Simulation summary

With DFT-r2SCAN, we obtain for rhombohedral LaCuAu4Ga2 [R-3m] a main component V_zz of the EFG tensor at La of 0.52 ×10²¹ V/m², a lanthanum electric field gradient (EFG) asymmetry parameter of 0.00, an abs(C_Q) for La of 2.57 MHz, a highest zero-field quadrupole resonance frequency of the La nuclei of 0.552 MHz, a main component V_zz of the EFG tensor at Cu of 1.45 ×10²¹ V/m² and a copper electric field gradient (EFG) asymmetry parameter of 0.00.
With DFT-r2SCAN, we obtain for monoclinic Cs2Na2ThO4 [C2/m] a main component V_zz of the EFG tensor at Cs of -15.8 ×10²¹ V/m², a cesium electric field gradient (EFG) asymmetry parameter of 0.68, an abs(C_Q) for Cs of 1.31 MHz, a highest zero-field quadrupole resonance frequency of the Cs nuclei of 0.268 MHz, a main component V_zz of the EFG tensor at Na of 1.73 ×10²¹ V/m² and a sodium electric field gradient (EFG) asymmetry parameter of 0.63.
With DFT-r2SCAN, we obtain for rhombohedral Tl2CaSnO6 [R3] a main component V_zz of the EFG tensor at Ca of 1.13 ×10²¹ V/m², a calcium electric field gradient (EFG) asymmetry parameter of 0.00, an abs(C_Q) for Ca of 1.11 MHz, a highest zero-field quadrupole resonance frequency of the Ca nuclei of 0.239 MHz, a main component V_zz of the EFG tensor at Sn of 1.09 ×10²¹ V/m² and a tin electric field gradient (EFG) asymmetry parameter of 0.00.
With DFT-r2SCAN, we obtain for Ti3RhGe2 [Immm] a main component V_zz of the EFG tensor at Rh of -7.89 ×10²¹ V/m², a rhodium electric field gradient (EFG) asymmetry parameter of 0.25, a main component V_zz of the EFG tensor at Ge of -4.71 ×10²¹ V/m², a germanium electric field gradient (EFG) asymmetry parameter of 0.97, an abs(C_Q) for Ge of 22.3 MHz and a highest zero-field quadrupole resonance frequency of the Ge nuclei of 3.42 MHz.
With DFT-r2SCAN, we obtain for orthorhombic V4Ni2P3 [Amm2] a main component V_zz of the EFG tensor at Ni of 0.93 ×10²¹ V/m², a nickel electric field gradient (EFG) asymmetry parameter of 0.46, an abs(C_Q) for Ni of 3.65 MHz and a highest zero-field quadrupole resonance frequency of the Ni nuclei of 1.89 MHz.
With DFT-r2SCAN, we obtain for Sc2ZnSi2 [C2/m] a main component V_zz of the EFG tensor at Zn of 2.10 ×10²¹ V/m², a zinc electric field gradient (EFG) asymmetry parameter of 0.68, an abs(C_Q) for Zn of 6.20 MHz and a highest zero-field quadrupole resonance frequency of the Zn nuclei of 1.73 MHz.
Calculations on tetragonal Sr2Cu3ZnSb4 [P-4m2] with DFT-r2SCAN yield a main component V_zz of the EFG tensor at Sr of 1.72 ×10²¹ V/m², a strontium electric field gradient (EFG) asymmetry parameter of 0.47, an abs(C_Q) for Sr of 12.7 MHz, a highest zero-field quadrupole resonance frequency of the Sr nuclei of 2.08 MHz, a main component V_zz of the EFG tensor at Zn of -1.27 ×10²¹ V/m² and a zinc electric field gradient (EFG) asymmetry parameter of 0.00.
Calculations on tetragonal CaAlSn2 [I4/mmm] with DFT-r2SCAN yield a main component V_zz of the EFG tensor at Ca of 0.37 ×10²¹ V/m², a calcium electric field gradient (EFG) asymmetry parameter of 0.00, an abs(C_Q) for Ca of 0.369 MHz, a highest zero-field quadrupole resonance frequency of the Ca nuclei of 0.079 MHz, a main component V_zz of the EFG tensor at Al of -0.43 ×10²¹ V/m² and an aluminum electric field gradient (EFG) asymmetry parameter of 0.00.
With r2SCAN+U, we obtain for Ba2CrF6 [P21/c] a main component V_zz of the EFG tensor at Ba of 7.40 ×10²¹ V/m², a barium electric field gradient (EFG) asymmetry parameter of 0.43, an abs(C_Q) for Ba of 42.2 MHz, a highest zero-field quadrupole resonance frequency of the Ba nuclei of 21.8 MHz, a main component V_zz of the EFG tensor at Cr of -3.43 ×10²¹ V/m² and a chromium electric field gradient (EFG) asymmetry parameter of 0.25.
Calculations on trigonal KInZrCl6 [P-31c] with r2SCAN+rVV10 yield a main component V_zz of the EFG tensor at K of 1.01 ×10²¹ V/m², a potassium electric field gradient (EFG) asymmetry parameter of 0.00, an abs(C_Q) for K of 1.48 MHz, a highest zero-field quadrupole resonance frequency of the K nuclei of 0.738 MHz, a main component V_zz of the EFG tensor at In of 2.09 ×10²¹ V/m² and an indium electric field gradient (EFG) asymmetry parameter of 0.00.
With DFT-r2SCAN, we obtain for Zr3Ni4Bi2Sb2 [I-42m] a main component V_zz of the EFG tensor at Ni of -2.69 ×10²¹ V/m², a nickel electric field gradient (EFG) asymmetry parameter of 0.67, an abs(C_Q) for Ni of 10.6 MHz, a highest zero-field quadrupole resonance frequency of the Ni nuclei of 5.66 MHz, a main component V_zz of the EFG tensor at Bi of -25.7 ×10²¹ V/m² and a bismuth electric field gradient (EFG) asymmetry parameter of 0.44.
With DFT-r2SCAN, we obtain for SrMg9Pt2 [I41/amd] a main component V_zz of the EFG tensor at Sr of -1.10 ×10²¹ V/m², a strontium electric field gradient (EFG) asymmetry parameter of 0.00, an abs(C_Q) for Sr of 8.09 MHz and a highest zero-field quadrupole resonance frequency of the Sr nuclei of 1.35 MHz.
With r2SCAN+rVV10, we obtain for KAgThS3 [Cmcm] a main component V_zz of the EFG tensor at K of -0.089 ×10²¹ V/m², a potassium electric field gradient (EFG) asymmetry parameter of 0.70, an abs(C_Q) for K of 0.129 MHz, a highest zero-field quadrupole resonance frequency of the K nuclei of 0.070 MHz, a main component V_zz of the EFG tensor at Ag of -4.26 ×10²¹ V/m² and a silver electric field gradient (EFG) asymmetry parameter of 0.01.
With DFT-r2SCAN, we obtain for monoclinic LaPd2F8 [C2/m] a main component V_zz of the EFG tensor at La of 8.15 ×10²¹ V/m², a lanthanum electric field gradient (EFG) asymmetry parameter of 0.88, an abs(C_Q) for La of 40.6 MHz and a highest zero-field quadrupole resonance frequency of the La nuclei of 7.97 MHz.
With DFT-r2SCAN, we obtain for orthorhombic ZrTi2Au [Ama2] a main component V_zz of the EFG tensor at Zr of 14.9 ×10²¹ V/m², a zirconium electric field gradient (EFG) asymmetry parameter of 0.03, an abs(C_Q) for Zr of 63.3 MHz and a highest zero-field quadrupole resonance frequency of the Zr nuclei of 19.0 MHz.
With DFT-r2SCAN, we obtain for cubic Y6Mg23Rh [Fm-3m] a main component V_zz of the EFG tensor at Y of -0.59 ×10²¹ V/m², an yttrium electric field gradient (EFG) asymmetry parameter of 0.00 and a main component V_zz of the EFG tensor at Rh of 0.00 ×10²¹ V/m².
With DFT-r2SCAN, we obtain for orthorhombic Sr2Ni2GeN [Immm] a main component V_zz of the EFG tensor at Sr of 6.88 ×10²¹ V/m², a strontium electric field gradient (EFG) asymmetry parameter of 0.36, an abs(C_Q) for Sr of 50.7 MHz, a highest zero-field quadrupole resonance frequency of the Sr nuclei of 8.37 MHz, a main component V_zz of the EFG tensor at Ni of -2.28 ×10²¹ V/m² and a nickel electric field gradient (EFG) asymmetry parameter of 0.58.
With DFT-r2SCAN, we obtain for orthorhombic Hf2ZrIrN [Cmcm] a main component V_zz of the EFG tensor at Zr of 5.73 ×10²¹ V/m² and a zirconium electric field gradient (EFG) asymmetry parameter of 0.10.
With DFT-r2SCAN, we obtain for orthorhombic Sr4Al3Sn [Pmm2] a main component V_zz of the EFG tensor at Sn of -4.90 ×10²¹ V/m² and a tin electric field gradient (EFG) asymmetry parameter of 0.82.
With r2SCAN+rVV10, we obtain for SrBiBS4 [C2/m] a main component V_zz of the EFG tensor at Sr of -1.60 ×10²¹ V/m², a strontium electric field gradient (EFG) asymmetry parameter of 0.83, an abs(C_Q) for Sr of 11.8 MHz, a highest zero-field quadrupole resonance frequency of the Sr nuclei of 1.86 MHz, a main component V_zz of the EFG tensor at Bi of -46.8 ×10²¹ V/m² and a bismuth electric field gradient (EFG) asymmetry parameter of 0.53.
Calculations on ScNbRu2 [Pmma] with DFT-r2SCAN yield a main component V_zz of the EFG tensor at Sc of -0.85 ×10²¹ V/m², a scandium electric field gradient (EFG) asymmetry parameter of 0.42, an abs(C_Q) for Sc of 4.50 MHz, a highest zero-field quadrupole resonance frequency of the Sc nuclei of 0.947 MHz, a main component V_zz of the EFG tensor at Nb of 2.22 ×10²¹ V/m² and a niobium electric field gradient (EFG) asymmetry parameter of 0.10.
Calculations on cubic La3Co4Ge4 [I-43m] with DFT-r2SCAN yield a main component V_zz of the EFG tensor at La of -28.1 ×10²¹ V/m², a lanthanum electric field gradient (EFG) asymmetry parameter of 0.00, an abs(C_Q) for La of 140 MHz, a highest zero-field quadrupole resonance frequency of the La nuclei of 30.0 MHz, a main component V_zz of the EFG tensor at Co of 1.55 ×10²¹ V/m² and a cobalt electric field gradient (EFG) asymmetry parameter of 0.00.
Calculations on monoclinic Na2Cr3NbSe8 [P2/m] with DFT-r2SCAN yield a main component V_zz of the EFG tensor at Na of -0.57 ×10²¹ V/m², a sodium electric field gradient (EFG) asymmetry parameter of 0.12, an abs(C_Q) for Na of 1.43 MHz, a highest zero-field quadrupole resonance frequency of the Na nuclei of 0.716 MHz, a main component V_zz of the EFG tensor at Nb of -2.11 ×10²¹ V/m² and a niobium electric field gradient (EFG) asymmetry parameter of 0.87.
Calculations on C10H18FN7STe [P-1] with r2SCAN+rVV10 yield a main component V_zz of the EFG tensor at F of 8.77 ×10²¹ V/m² and a fluorine electric field gradient (EFG) asymmetry parameter of 0.25.